Compound & Symmetry & Theory & Result \\
\hline
cubic Mo₆RhAg & Pm3̄, No. 200 & r2SCAN+D3(BJ)-ATM & volume of the conventional unit cell 123.0 Å³; number of formula units Z 1; volume per atom 15.38 Å³ \\
tetragonal TaNi₉Ga₂ & P4/mmm, No. 123 & r2SCAN meta-GGA & volume of the conventional unit cell 136.3 Å³; number of formula units Z 1; volume per atom 11.36 Å³ \\
trigonal NaZnNb₃O₉ & P3c1, No. 158 & r2SCAN meta-GGA & volume of the conventional unit cell (Z = 2) 339.4 Å³; volume per atom 12.12 Å³ \\
TaNi14Zn & P4/mmm & r2SCAN meta-GGA & volume of the conventional unit cell (16 atoms) 176.6 Å³ \\
VSiSb & P4/nmm & PET-MAD-S 1.6 (machine-learned potential) & volume of the conventional unit cell (6 atoms) 98.25 Å³ \\
SrWNiAs2 & I-4m2 & DFT-LDA & volume of the conventional unit cell 189.7 Å³; number of atoms in the cell 10; volume per atom 18.97 Å³ \\
orthorhombic ZnTi₆N₄ & Cmcm, No. 63 & r2SCAN+rVV10 & volume of the conventional unit cell 491.0 Å³; number of atoms in the cell 44; volume per atom 11.16 Å³ \\
Ga2Al10As7PSb4 & Cm & PET-MAD-S 1.6 (machine-learned potential) & volume of the conventional unit cell 1191 Å³; number of formula units Z 2; volume per atom 24.82 Å³ \\